1. C₁₀H₁₀N₄O₂ [C2/c, monoclinic]: r²SCAN+rVV10 shifted to the HSE06 gap refractive index at long wavelengths 1.78, electronic permittivity 3.17, refractive index at 589 nm 1.83, birefringence at long wavelengths 0.349, birefringence at 589 nm 0.411, Abbe number 19
2. TiIBr2 [Amm2]: r²SCAN+U+rVV10 shifted to the HSE06 gap refractive index at long wavelengths 2.16, electronic permittivity 4.67, refractive index at 589 nm 2.33, birefringence at long wavelengths 0.181, birefringence at 589 nm 0.246, onset of direct absorption at 1 per μm 2.35 eV
3. MgCO₃·3H₂O [P2₁/c, monoclinic]: r²SCAN+rVV10 shifted to the HSE06 gap refractive index at long wavelengths 1.50, electronic permittivity 2.24, refractive index at 589 nm 1.51, birefringence at long wavelengths 0.113, birefringence at 589 nm 0.117, Abbe number 79; vs experiment: refractive index = 1.501 (nesquehonite, at 589 nm, single listed value)
4. Hf1 Ni2 Sn2 Zr1 [Pm, monoclinic]: r²SCAN shifted to the HSE06 gap refractive index at long wavelengths 4.42, electronic permittivity 19.5, refractive index at 589 nm 4.26, birefringence at long wavelengths 0.001, birefringence at 589 nm 0.034, onset of direct absorption at 1 per μm 1.23 eV